{"compound": "Ti", "space_group": "P6/mmm", "method": "SCAN", "volume of the unit cell [Å³]": 50.69, "number of atoms in the cell": 3}
{"compound": "BeMgZn2S4", "space_group": "P-42m", "method": "PET-OMat-S+D3(BJ) (machine-learned potential)", "unit cell volume (Z = 1) [Å³]": 148.7}